Calculated properties

Sc4Pd2NiZn (R-3m) by PET-OMat-S (machine-learned potential) → unit cell volume (hexagonal axes, Z = 3) 427.4 Å³
HgSb2O6 (P-31m) by r2SCAN+rVV10 → unit-cell volume (Z = 1) 117.9 Å³
WZ indium phosphide by LDA → unit cell volume (4 atoms) 99.58 Å³, volume per atom 24.89 Å³
HfMg5 (P2/m) by r2SCAN+rVV10 → conventional cell volume 129.9 Å³, number of formula units Z 1, volume per atom 21.66 Å³
Li2AgF5 (C2/c) by r2SCAN+rVV10 → cell volume V 364.2 Å³, number of formula units Z 4
BiW2Se3SBr2Cl (C2) by HSEsol → cell volume V 1047 Å³, number of formula units Z 4
CaMg4Y (F-43m) by PBE → conventional cell volume 642.9 Å³, number of formula units Z 4
Ca7Mn16BeAs16 (Pm) by r²SCAN → unit cell volume (Z = 1) 842.4 Å³
CaCo2P2 (I4/mmm) by LDA → volume of the conventional unit cell 133.0 Å³, number of formula units Z 2
ordered Ge0.5Si3.5C (Imm2) by r²SCAN → unit-cell volume (20 atoms) 315.4 Å³
V5B2As (I4/mcm) by PBE → unit-cell volume 364.8 Å³, number of formula units Z 4
Ti2WIn (P4/mmm) by HISS → conventional cell volume 68.54 Å³, number of formula units Z 1, volume per atom 17.14 Å³